First-principles data

DFT (r2SCAN) gives NaTl2PuF6 (space group C2/m) a volume of 18.0 Å³ per atom. DFT (r2SCAN) gives hexagonal Ti4ZnN3 (space group P6_3/mmc) a shear modulus of 126 GPa and a Young's modulus of 312 GPa. r2SCAN+rVV10 predicts that CoAl(110) (Pm-3m) on a TaN(100) (Fm-3m) substrate, coincidence cell 2 has a work of separation of 2.84 J/m², a shortest distance across of 1.93 Å and a contact potential of 1.85 eV. r2SCAN+rVV10 shifted to the HSE06 gap predicts that Cs2NpBr4F2 (space group C2/m) has a refractive index at 589 nm (at 50° from c) of 1.68, a refractive index at 589 nm (at 38° from a) of 1.79 and a refractive index at 589 nm (along b) of 1.80. r2SCAN + spin-orbit coupling predicts that AgBiMo2O8 (space group I-4m2) has a undoped conductivity over relaxation time (a, 900 K) of 9.4e-05 ×10¹⁸ per Ω m s and a undoped conductivity over relaxation time (c, 900 K) of 0.00015 ×10¹⁸ per Ω m s. r2SCAN+U predicts that triclinic Ni2Cu2O5 (space group P-1) has a net magnetic moment of 0.22 μB per atom. r2SCAN+rVV10 gives orthorhombic AgRb2CsS2 (space group Pnnm) a mean Bader basin volume (Cs) of 37.5 Å³, a mean Bader basin volume (Rb) of 28.1 Å³, a mean Bader basin volume (Ag) of 32.5 Å³ and a mean Bader basin volume (S) of 37.6 Å³. DFT (r2SCAN) predicts that tetragonal ZnCdMg2O4 (space group I-42m) has a largest longitudinal e of 0.92 C/m², a largest longitudinal d of 7.4 pC/N, a largest shear d of 13.9 pC/N, a size of hydrostatic d of 0.0 pC/N, a largest longitudinal g of 97.6 mV m/N and a largest thickness coupling k2 of 5.8 %. DFT (r2SCAN) predicts that orthorhombic Y2BaGeN4 (space group Cmcm) (temp. 600 K) has a lattice thermal conductivity (a) of 4.5 W/(m K), a lattice thermal conductivity (b) of 3.1 W/(m K) and a lattice thermal conductivity (c) of 3.4 W/(m K). DFT (r2SCAN) gives orthorhombic Zn6RuMg5 (space group Cmmm) a plasma frequency of 4.61 eV, a rms Fermi velocity of 6.39 ×10⁵ m/s, a resistivity times mean free path of 15.8 ×10⁻¹⁶ Ω m², a lowest plasma frequency of 3.46 eV, a highest plasma frequency of 5.41 eV and a resistivity times mean free path along best axis of 11.3 ×10⁻¹⁶ Ω m². DFT (r2SCAN) gives tetragonal RhRu2Ti3 (space group P4/mmm) an interband ε2 (0.5 eV) of 43, an interband ε2 (0.75 eV) of 34, an interband ε2 (1 eV) of 25, an interband ε2 (1.25 eV) of 22, an interband ε2 (1.5 eV) of 20 and an interband ε2 (2 eV) of 28. DFT (r2SCAN) predicts that a neutral vacant rubidium site (VRb) in monoclinic CdRb2P2O7 (space group P2_1/c) (4e site (0.24, 0.02, 0.39), under Rb-rich conditions) has a formation energy of 5.35 eV. DFT (r2SCAN) predicts that Pt9Ga2Sn (space group P4/mmm) has a field gradient Vzz (Ga) of -0.48 ×10²¹ V/m², a field gradient's asymmetry (Ga) of 0.00, a quadrupole coupling size (Ga) of 1.99 MHz, a highest NQR line (Ga) of 0.994 MHz, a field gradient Vzz (Sn) of 2.86 ×10²¹ V/m² and a field gradient's asymmetry (Sn) of 0.00. DFT (r2SCAN) predicts that orthorhombic AuNb4 (space group Fmmm) has a unscreened plasma energy of free electrons of 5.69 eV, a least unscreened plasma energy over polarisations of 3.88 eV, a lowest plasmon of 10.75 eV, a plasmonic quality −ε1/ε2 at 633 nm of 0.42, a sunlight absorbed by an opaque piece of 32 % and a daylight through a 10 nm film of 20 %. r2SCAN+rVV10 gives amorphous 27.1La2O3–25.4Lu2O3–16.9Al2O3–30.5HfO2 (mol%) (remark: a learned potential made the glass; this method failed its lab check; its conductivities tend to be low) a Allen-Feldman thermal conductivity at 300 K of 0.727 W/(m K) and a thermal diffusivity at 300 K of 0.316 mm²/s. hybrid DFT (HSE06) predicts that the (010) surface of monoclinic CsSO3F (cesium fluorosulfonate) (space group P2_1/c) (terminated by a half-occupied layer of O over S, Cs, OF, OF, Cs, S and 4 O, from the bulk band edges) has a surface electron affinity of 1.09 eV. DFT (r2SCAN) gives trigonal Ag2IrMg6 (space group P-3m1) a permittivity at 633 nm (ε1) of -18 and a permittivity at 633 nm (ε2) of 20. hybrid DFT (HSE06) gives orthorhombic MgLi2SiSe4 (space group Pmn2_1) a calculated least direct gap of 3.48 eV and a calculated band gap with spin-orbit coupling of 3.47 eV. G0W0 from r2SCAN predicts that TaGe2 (space group P6222) has a lifetime of electrons at 2 eV by G0W0 of 13.6 fs, an inelastic mean free path of electrons at 2 eV by G0W0 of 4.8 nm, an inelastic mean free path of electrons at 5 eV by G0W0 of 1.2 nm, a lifetime of holes at 2 eV by G0W0 of 14.6 fs and an inelastic mean free path of holes at 2 eV by G0W0 of 4.7 nm. BLYP predicts that Ta substituting for Y (site 2 of 3) in monoclinic Y2O3 (space group C2/m) (1 in 18) has a net spin moment of the cell of 2 μB and a largest spin moment on one atom of 0.971 μB. r2SCAN+rVV10 gives cubic Sr4GeAs4 (space group P-43n) an energy above hull of 0.0 meV/atom, a cohesive energy of 3.87 eV/atom and a density of 4.59 g/cm³. DFT (r2SCAN) gives Cu3Te2Se (space group Imm2) a field gradient Vzz (Te) of 8.34 ×10²¹ V/m², a field gradient's asymmetry (Te) of 0.85, a field gradient Vzz (Se) of -2.01 ×10²¹ V/m² and a field gradient's asymmetry (Se) of 0.11. r2SCAN+rVV10 with HSE06 band edges gives BiVO4(010) (C2/c) covered by WO3(001) (P4/nmm) a valence offset (film less substrate) of -1.61 eV and a conduction offset (film less substrate) of -3.08 eV. hybrid DFT (HSE06) gives tetragonal Zn2Cd2SeTe3 (space group P-4m2) a formation energy of -0.63 eV per atom. DFT (r2SCAN) predicts that tetragonal Bi2AuNi9 (space group P4/mmm) (lattice parameters set to Ni9AuSn2 values) has a mean distance to the nearest neighbour of 2.571 Å and a mean distance from the Bi site to its 12 nearest neighbours of 2.624 Å. r2SCAN+rVV10 predicts that a (001)-oriented orthorhombic Ba5TeSe4 surface (space group Immm) (terminated by a half-occupied layer of BaTe over Se) has a filled surface states above valence top of 0.28 eV and a tensile surface stress averaged over directions of 0.4 N/m. DFT (r2SCAN) predicts that monoclinic MgCuAs2O7 (space group P2_1/c) (temp. 300 K) has a median free path (heat carriers) of 28 nm, a median speed (heat carriers) of 3.1 km/s and a median lifetime (heat carriers) of 7.0 ps. HSE06 with spin-orbit coupling gives SrCaIn4Sb2As2 (space group P-3m1) a band gap by HSE06 with spin-orbit coupling of 0.17 eV and an inversion energy by HSE06 (negative if inverted) of 0.17 eV. r2SCAN+rVV10 predicts that a (001)-oriented tetragonal YGeS surface (space group P4/nmm) has a work function of 5.22 eV. DFT (r2SCAN) predicts that a neutral vacant oxygen site (VO) in hexagonal Ir3Sr5O12 (space group P-62m) (oxygen-rich environment, lattice site 3f at (x, y, z) = (0.79, 0, 0)) has a unrelaxed formation energy of 3.81 eV and a change of net moment of 0.3 μB. r2SCAN+U+rVV10 gives orthorhombic NiI2F2 (space group Cmmm) a unscreened plasma energy of free electrons of 4.70 eV, a least unscreened plasma energy over polarisations of 2.23 eV, a lowest plasmon of 5.15 eV, a plasmonic quality −ε1/ε2 at 633 nm of 1.3 and a sunlight absorbed by an opaque piece of 54 %. r2SCAN+U gives tetragonal WCrCoO6 (space group P4_2nm) a gap slope with pressure of -9.6 meV/GPa, a calculated gap slope with log volume of 2.12 eV, a log moment slope with log volume of 1.41 and a hydrostatic bulk modulus of 221 GPa.